First-principles data

crystal  symmetry  method  remark  result
MgIn2Cl6  R3  r²SCAN+rVV10  -  unit cell volume (hexagonal axes, 27 atoms) 707.9 Å³
tetragonal Sr₃YZn₄  P4/mmm, no. 123  PET-MAD-S 1.6 (machine-learned potential)  -  unit cell volume (Z = 1) 217.6 Å³
monoclinic SrCd₂P₂  C2/m, no. 12  DFT (PBEsol)  -  volume of the unit cell 231.1 Å³; number of formula units Z 2; volume per atom 23.11 Å³
rhombohedral Li₂Mg₃Si₂  R3̄m, no. 166  r²SCAN+rVV10  -  unit cell volume (hexagonal axes) 371.1 Å³; number of formula units Z 3
tetragonal RhNi₂Ag₃  P4/mmm, no. 123  hybrid DFT (HSE06)  doubtful  volume of the unit cell 92.41 Å³; number of atoms in the cell 6
Sr5Se7  P-1  r²SCAN+rVV10  -  cell volume V 376.8 Å³; number of formula units Z 1; volume per atom 31.40 Å³
monoclinic HfTiNbN₃  C2, no. 5  PET-OMAD-S (machine-learned potential)  -  volume of the unit cell (Z = 2) 125.6 Å³
cubic Mg₃ZrPt₄  Im3̄m, no. 229  DFT (PBEsol)  -  volume of the unit cell (Z = 2) 260.4 Å³; volume per atom 16.27 Å³
rhombohedral Y₂N  R3̄m, no. 166  DFT (r2SCAN)  -  unit cell volume (hexagonal axes, 9 atoms) 188.7 Å³; volume per atom 20.97 Å³
hexagonal Mg₄Pt₂GaSi  P6̄m2, no. 187  DFT (r2SCAN)  -  conventional cell volume 138.1 Å³; number of formula units Z 1
YbHf2Ta3Ge3  P4/nmm  DFT (r2SCAN)  -  cell volume V (18 atoms) 344.0 Å³
orthorhombic CsDySb₂Te₅  Pnma, no. 62  r²SCAN+rVV10  -  conventional cell volume 1330 Å³; number of atoms in the cell 36; volume per atom 36.95 Å³
rhombohedral Zr₂Fe₃Al  R3̄m, no. 166  DFT (r2SCAN)  -  volume of the conventional unit cell (hexagonal axes, Z = 3) 275.8 Å³; volume per atom 15.32 Å³
orthorhombic BaGdCuTe₃  Cmcm, no. 63  DFT (r2SCAN)  -  unit cell volume 766.6 Å³; number of formula units Z 4
rhombohedral AgBiO₂  R3̄m, no. 166  DFT (r2SCAN)  -  unit cell volume (hexagonal axes, 12 atoms) 220.8 Å³
Fe2ZnGaAl4  Pnnm  DFT (r2SCAN)  -  cell volume V (16 atoms) 246.7 Å³